Computed values

When Nb6TaTi (space group No. 38) is calculated with DFT-r2SCAN, the spin polarisation at Fermi level is 7 %. When CuLiO4Pt (space group No. 74) is calculated with r²SCAN+U, the spin polarisation at Fermi level is 100 %.